Computed values

r²SCAN predicts that TiTaCo3Ir in R3m has a volume of the conventional unit cell (hexagonal axes, Z = 3) of 242.8 Å³ and a volume per atom of 13.49 Å³.
MACE-MPA-0 (machine-learned potential) predicts that ScCu2PS2 in I4/mmm has a unit-cell volume (12 atoms) of 220.3 Å³ and a volume per atom of 18.35 Å³.
HSE06 gives SrMoIr in P4/nmm a unit cell volume of 144.6 Å³ and a number of atoms in the cell of 6.
PBE gives cubic BaTiO3 a conventional cell volume of 64.98 Å³, a number of atoms in the cell of 5 and a volume per atom of 13.00 Å³.